Simulation summary

Formula	Symmetry	System	Method	Remark	Result
K4U5O15(TeO3)2	P-1	-	r2SCAN meta-GGA	-	elastic modulus c11 54.7 GPa; elastic modulus c12 22.5 GPa; elastic modulus c13 24.1 GPa; elastic modulus c22 119 GPa; elastic modulus c23 27.4 GPa; elastic modulus c33 69.8 GPa
K2AgSnBr6	I4/m	-	r2SCAN+rVV10	-	electric field gradient (EFG) Vzz at potassium nuclei -1.09 ×10²¹ V/m²; EFG asymmetry (K) 0.00; magnitude of e²qQ/h at the K site 1.58 MHz; frequency of the uppermost K NQR line 0.792 MHz; electric field gradient (EFG) Vzz at silver nuclei 1.66 ×10²¹ V/m²; EFG asymmetry (Ag) 0.00
CoCN2	P6_3/mmc	-	PET-OMat-S (machine-learned potential)	-	ω_max(Γ) of the simulation cell 1937 cm⁻¹
La4PSe3	Cmmm	-	r2SCAN+rVV10	metallic, and in good metals electrons carry most of the heat	bulk-to-shear modulus ratio 1.85; longitudinal elastic wave velocity (vl) 4.61 km/s; speed of sound (transverse waves) 2.58 km/s; vm 2.87 km/s; θD 282 K; amorphous limit of the lattice thermal conductivity 0.59 W m-1 K-1
Sb2AsS2	C2/m	+3% biaxial strain in the (100) plane	HSE06+D3	-	theoretical E_gap 0.85 eV
Y2PtZn	Fm-3m	-	r2SCAN meta-GGA	-	reflectance at 450 nm 29 %; reflectance at 550 nm 35 %; reflectance at 633 nm 51 %; reflectance at 650 nm 52 %
Ba4Pd3Si16As4	P-43n	-	r2SCAN with the gap of HSE06, with independent particles	-	imaginary part of the film's refractive index at 365 nm 2.51; optical constant n of the film at a wavelength of 365 nm 3.22
TiFe4Sn	F-43m	-	r2SCAN meta-GGA	-	lightness (L*) 79; colour parameter a* 1; color parameter b* 0.00; chroma (C*ab) 1
LiDyS2	R-3m	-	r2SCAN meta-GGA	-	magnitude of e²qQ/h at the S site 0.471 MHz; frequency of the uppermost S NQR line 0.236 MHz
Ba2Fe2Ti4O13	C2/m	-	r2SCAN meta-GGA	-	avg. spin mag. moment per Fe (own + induced) 4.84 μ_B
FeRuIr	Imm2	-	r2SCAN meta-GGA	-	Fe 3d partial density of states at the Fermi level per eV per Fe atom 0.90; Ru 4d partial density of states at the Fermi level per eV per Ru atom 1.04; Ir 5d partial density of states at the Fermi level per eV per Ir atom 0.76
15R-ZnS	R3m	at 300 K	r2SCAN meta-GGA	-	median heat-carrier MFP 320 nm; median velocity of the phonons responsible for heat conduction 2.7 km/s; median heat-carrier lifetime 130 ps
tetragonal ZrO2	-	+4.5% shear, axes [100] and [001]	r2SCAN meta-GGA	-	mean nearest-neighbour (NN) spacing 2.068 Å; shortest Zr–neighbor distance in the first coordination shell 2.065 Å; longest Zr bond length in the first coordination shell 2.079 Å
BaCrF6	R-3m	external pressure of 8 GPa	CHGNet 0.3.0 (machine-learned potential)	-	lowest q = 0 optical phonon frequency ν_opt (minus sign if imaginary) -75.88 cm⁻¹
Ca2RhPt2	Immm	-	r2SCAN meta-GGA	-	electric field gradient (EFG) Vzz at calcium nuclei -2.54 ×10²¹ V/m²; EFG asymmetry (Ca) 0.23; magnitude of e²qQ/h at the Ca site 2.51 MHz; frequency of the uppermost Ca NQR line 0.534 MHz; electric field gradient (EFG) Vzz at rhodium nuclei 3.30 ×10²¹ V/m²
Cs4I3Cl	Cmmm	-	r2SCAN+rVV10	-	E above hull 57 meV per atom; cohesive energy per atom 2.98 eV atom⁻¹; calculated density 3.74 g/cc; formation energy with SOC -1.870 eV atom⁻¹
ZrSe5	Cmcm	-	optB86b-vdW	-	ΔEf -0.71 eV atom⁻¹
V6ReGa	Pm-3	-	r2SCAN meta-GGA	-	calculated density 8.62 g/cc; E_compound − E_competing phases 43 meV per atom; cohesive energy per atom 5.05 eV atom⁻¹; N(EF) 0.70 per eV per atom
TlDyP2Se6	P2_1	-	r2SCAN meta-GGA	-	hole Fröhlich coupling constant 1.7; electron polaron coupling constant α 2.0
AlAs/Zn0.25Mg0.75S0.6875Se0.3125 on GaAs(110)	-	-	HSE06 with spin–orbit coupling	-	valence band offset Ev(first layer) − Ev(second layer) 1.594 eV; theoretical bandgap of the first layer 1.969 eV; theoretical bandgap of the second layer 3.641 eV
Y2Ir3AuGa4	P-4m2	-	r2SCAN meta-GGA	-	free-carrier plasma energy without interband screening 4.13 eV; minimum unscreened ħω_p over polarizations 2.96 eV; lowest bulk plasmon energy 14.88 eV; negative of the ratio of the real to the imaginary part of the permittivity at 633 nm 0.23; solar absorptance αs (opaque) 39 %; visible light transmission (VLT) through a 10 nm film 28 %
ZrZn2/Si (110) Schottky contact	-	-	r2SCAN with HSE06 band edges	this method failed its lab check	barrier height ΦBn 0.39 eV; barrier height ΦBp 0.72 eV
La4IrSeS2	P2/m	-	r2SCAN+rVV10	-	ΔEf -1.95 eV atom⁻¹
ZrNi2Si2	I4/mmm	-1.5% biaxial strain in the (110) plane	r2SCAN+rVV10	-	average DOS within approximately ±0.2 eV of the Fermi level 0.531 states/eV per atom; E_strained − E_unstrained 6.531 meV per atom; direction-averaged in-plane stress σip (positive for tension) -5.266 GPa